CrNiF4 [Cmmm] / GGA-PBE (remark: not the ground state) / magnetic moment 5.12 μB/formula unit
titanium chromium copper telluride Ti₂Cr₂CuTe₈ [Imm2, #44] / r²SCAN (remark: another spin order may be lower) / magnetic moment 5.85 μB/formula unit
intermetallic FePt₃Ni₂ [Cmmm, #65] / GGA-PBEsol / magnetic moment 5.57 μB/formula unit
copper cobalt germanide Cu₃Co₄Ge₂ [P3̄m1, #164] / GGA-PBEsol (remark: another spin order may be lower) / magnetic moment 1.83 μB/formula unit
intermetallic Mo₂AlNi [Cmmm, #65] / GGA-PBEsol / magnetic moment 0.16 μB/formula unit
Mn2NiSn [F-43m] / r²SCAN / magnetic moment 0.31 μB/formula unit
barium lanthanum indium oxide BaLa₂In₂O₇ [P4₂/mnm, #136] / r²SCAN / magnetic moment 0.00 μB/formula unit
Ba(OH)2 [P21] / r²SCAN+rVV10 / magnetic moment 0.00 μB/formula unit
Sc5Pd2Al3 [Cmcm] / r²SCAN / magnetic moment 0.00 μB/formula unit
calcium magnesium silicide CaMgSi [Pnma, #62] / r²SCAN / magnetic moment 0.00 μB/formula unit
Cs₂InRhTe₂Se₂ [P2/m, #10] / r²SCAN+rVV10 / magnetic moment 0.00 μB/formula unit
CuAsBrCl6 [P1] / r²SCAN+rVV10 / magnetic moment 0.00 μB/formula unit
In₅P₃S₃ [Pmm2, #25] / r²SCAN+rVV10 / magnetic moment 0.00 μB/formula unit
Zr2FeH5 [P4/ncc] / r²SCAN / magnetic moment 0.00 μB/formula unit
cubic BSb / r²SCAN / magnetic moment 0.00 μB/formula unit
rubidium sodium phosphide RbNa₂P [Fm3̄m, #225] / r²SCAN+rVV10 / magnetic moment 0.00 μB/formula unit
β-CeZnPO / r²SCAN / magnetic moment 0.00 μB/formula unit
Ba2VO(PO4)2·H2O [Cm] / r²SCAN+U / magnetic moment 0.00 μB/formula unit
intermetallic LiCaAuPb [F4̄3m, #216] / r²SCAN / magnetic moment 0.00 μB/formula unit
CrTa₂O₅N [C2/m, #12] / r²SCAN+U / magnetic moment 0.00 μB/formula unit
Cu2WO4 [Cmc21] / r²SCAN+U / magnetic moment 0.00 μB/formula unit
Ba2RhAuAs2 [P-6m2] / r²SCAN+rVV10 / magnetic moment 0.00 μB/formula unit
magnesium titanium nitride MgTi₄N₅ [I4/m, #87] / r²SCAN / magnetic moment 0.00 μB/formula unit
tungsten silicide W₃Si₄ [I4/mmm, #139] / r²SCAN / magnetic moment 0.00 μB/formula unit